First-principles data

HfZrSiGeSe8 [I-4], 1 + 1 superlattice by PET-OMAD-S (machine-learned potential) → G<sub>H</sub> 25.08 GPa, Young's modulus (Voigt–Reuss–Hill average) 68.35 GPa, elastic constant C<sub>11</sub> 141.3 GPa, elastic constant C<sub>12</sub> 61.77 GPa, elastic constant C<sub>13</sub> 54.86 GPa, elastic constant C<sub>33</sub> 123.5 GPa
cubic TiPtSn(110)/cubic LaAlO<sub>3</sub>(110) interface by r²SCAN+rVV10 → ideal work of separation 1.85 J/m^2, closest atomic contact across the interface 1.84 angstrom, interface dipole potential 0.83 eV
CdBiS<sub>2</sub>Br [C2/m, no. 12] by r²SCAN+D4 → lowest zone-center optical phonon frequency (negative if imaginary) 33.04 cm⁻¹, direction-averaged optical dielectric constant 7.529, n<sub>∞</sub> (orientational average) 2.744
ZrSn<sub>2</sub>Te<sub>6</sub> [P-31m, no. 162] by DFT-LDA → E<sub>f</sub> -0.32 eV per atom
Ta<sub>2</sub>MoN<sub>3</sub> [R32, no. 155] by HSE06 hybrid DFT → electronic density of states near the Fermi level (within about 0.2 eV) 0.313 states/eV per atom
anti-ThCr2Si2-type La<sub>2</sub>BiO<sub>2</sub>(103)/orthorhombic YGe<sub>3</sub>(010) interface by r²SCAN+rVV10 → ideal work of separation 1.50 J/m^2, closest atomic contact across the interface 2.21 angstrom, contact potential 0.976 eV
Ba<sub>2</sub>TiS<sub>4</sub> [P2<sub>1</sub>/m, no. 11], P<sub>S</sub>, site multiplicity 2, Wyckoff letter e, coordinates 0.63 0.25 0.95 by r²SCAN+rVV10 with HSE06 band edges → ZPL energy for electron capture by the 0 charge state 1.88 eV, d<sub>FC</sub> (electron capture, initial charge state 0) 0.62 eV, mean energy of the phonons coupled to electron capture by a center of charge 0 28 meV, lower-bound estimate of the Huang–Rhys parameter S for electron trapping in charge state 0 22.1, classical barrier for nonradiative electron capture in the 0 charge state 0.64 eV, peak photon energy emitted if electron capture by the 0 charge state is radiative 1.26 eV
SrCaN2 [C2/m] by r2SCAN meta-GGA → root-mean-square displacement of Sr along one axis at 298 K 0.093 angstrom, root-mean-square displacement of Ca along one axis at 298 K 0.092 angstrom, root-mean-square displacement of N along one axis at 298 K 0.105 angstrom
Li2AgScI6 [R3] by r²SCAN+rVV10 → E<sub>f</sub> -1.16 eV per atom
PdNiSi [P4/nmm, no. 129] by GGA-PBEsol → lowest zone-center optical phonon frequency (negative if imaginary) 128.7 cm⁻¹, basal-plane resistivity due to electron-phonon scattering at 300 K 9.779 μΩ cm, c-axis ρ<sub>e</sub>-ph at 300 K 10.59 μΩ cm, λ 0.118, 300 K electron mean free path 28.56 nm
Tl3MnV2F9 [P-3m1] by r²SCAN+U shifted to the HSE06 gap → calculated energy difference ΔE (absorption onset minus band gap) 1.13 eV, direct absorption edge (α = 10 μm⁻¹) 5.66 eV, linear absorption coefficient (direct transitions, 589 nm) 0.00 per μm, photovoltaic efficiency limit of a 0.5 μm film from direct optical transitions 3.6 %
C<sub>12</sub>H<sub>20</sub>Cl<sub>2</sub>N<sub>2</sub>O<sub>2</sub>Pd [P2<sub>1</sub>, no. 4] by r²SCAN+rVV10 → effective hole mass parallel to a 7.3 m_0
Cs<sub>3</sub>RbTeHI [I4mm, no. 107] by rMGGAC (remark: doubtful) → direction-averaged hole mass m<sub>h</sub> (harmonic mean) 2.440 m_0
Cs<sub>3</sub>InSb<sub>2</sub> [Ibam, no. 72] by r²SCAN+rVV10 → E<sub>f</sub> -0.61 eV per atom
WSeS [P-3m1, no. 164], conduction-band electrons by HSE06 with spin–orbit coupling → peak τ-scaled power factor σS²/τ at 300 K 18 ×10¹⁰ W/(m K² s), peak τ-scaled power factor σS²/τ at 600 K 54 ×10¹⁰ W/(m K² s), peak τ-scaled power factor σS²/τ at 900 K 89 ×10¹⁰ W/(m K² s)
Tl<sub>3</sub>CmS<sub>3</sub> [P2<sub>1</sub>/m, no. 11] by r²SCAN+rVV10 → average Bader volume per Tl atom 34.0 Å3, Bader basin volume averaged over Cm sites 19.3 Å3, average Bader volume per S atom 27.5 Å3
Ag4ZnAl7 [P-3m1] by r2SCAN meta-GGA → hyperbolic bandwidth 0.00 eV, interband ε<sub>2</sub> averaged over 800–2500 nm 82
Y4Cu2Cd3 [P2/m] by r²SCAN with the coupling to phonons → γ (r2SCAN, with SOC correction if any) 22.72 mJ/(mol K²)
Sr2IrRuFe2Si4 [C222] by HSE06 hybrid DFT → volume per atom 17.8 Å³ per atom
LiCeGe2 [Pnma] by r2SCAN meta-GGA (remark: metallic, and in good metals electrons carry most of the heat) → ratio of bulk modulus to shear modulus 1.26, speed of sound (longitudinal) 4.49 km/s, shear sound velocity 2.79 km/s, Debye velocity 3.07 km/s, Debye temp. 332 K, minimum lattice thermal conductivity 0.74 W/mK
Ge<sub>2</sub>ON<sub>2</sub> [Imm2, no. 44] by a calculation of effective masses (r²SCAN on HSE06's structure, without spin-orbit coupling) → abs(E<sub>c</sub>↑ − E<sub>c</sub>↓) 0.00 eV, splitting between the lowest and next conduction bands at the conduction band minimum 1.59 eV, minimum VB1–VB2 splitting over states near the VBM 0.72 eV, m<sub>h</sub>* along the lightest direction 0.82 m_0, largest principal effective mass of holes 3.84 m_0, energy separation between the VBM and the opposite-spin valence band edge 0.00 eV
K<sub>4</sub>H<sub>2</sub>ClBr [P2/m, no. 10] by PET-OMat-S (machine-learned potential) → K<sub>0</sub> 13 GPa
ScInSeS [R3m, no. 160] by r2SCAN meta-GGA → Frohlich constant for electrons 1.50, electron polaron stabilization energy 37 meV, polaron mass for electrons 0.75 m_0, hole Fröhlich coupling constant 1.15, E<sub>b</sub> (hole polaron) 28 meV, m* (hole polaron) 0.43 m_0
Ag<sub>2</sub>Cr<sub>2</sub>O<sub>7</sub> [P-1, no. 2], holes by HSE06 with spin–orbit coupling → thermopower S with 1e+18 carriers/cm³ at 300 K 701 μV/K, thermopower S with 1e+19 carriers/cm³ at 300 K 503 μV/K, thermopower S with 1e+20 carriers/cm³ at 300 K 308 μV/K, thermopower S with 1e+21 carriers/cm³ at 300 K 129 μV/K
CaHg4S3Te2 [R3m] by PET-MAD-S 1.6 (machine-learned potential) → volume per atom 30.9 Å³ per atom
TlCu(SeO4)(OH) [P21/m] by r2SCAN meta-GGA → single-crystal elastic constant C11 55.0 GPa, single-crystal elastic constant C12 25.3 GPa, single-crystal elastic constant C13 18.9 GPa, single-crystal elastic constant C22 93.2 GPa, single-crystal elastic constant C23 19.0 GPa, single-crystal elastic constant C33 38.6 GPa
spinel CdSc<sub>2</sub>Se<sub>4</sub>, Vac<sub>Se</sub>, in the growth limit that most favours this defect by r²SCAN+rVV10 with HSE06 band edges (remark: further charges may be stable) → formation energy with the Fermi level at midgap 1.10 eV
Tl3Ca2US6 [C2/m] by r²SCAN+rVV10 → zz component of the Ca electric-field-gradient tensor in its principal axis system 0.93 ×10²¹ V/m², electric field gradient asymmetry η at the calcium nucleus 0.41, abs(C<sub>Q</sub>) for Ca 0.920 MHz, highest Ca NQR frequency 0.194 MHz
K<sub>2</sub>Th(BO<sub>3</sub>)<sub>2</sub> [R-3m, no. 166] by HSE06 hybrid DFT → calculated energy band gap 5.56 eV
TaW<sub>7</sub>(113) surface [P4/mmm, no. 123] by r2SCAN meta-GGA → workfunction 4.47 eV
SrRuO<sub>3</sub> [R-3c, no. 167] by r2SCAN meta-GGA → single-crystal elastic constant C11 284 GPa, single-crystal elastic constant C12 171 GPa, single-crystal elastic constant C13 137 GPa, single-crystal elastic constant C33 260 GPa, single-crystal elastic constant C44 85.1 GPa, single-crystal elastic constant C14 8.2 GPa
AgMoO2(PO4) [P21/c], interstitial H, in the growth that favours it most by r²SCAN with HSE06 band edges (remark: further charges may be stable) → formation energy at the VBM for charge state +1 -1.56 eV, formation energy at the VBM for charge state 0 0.44 eV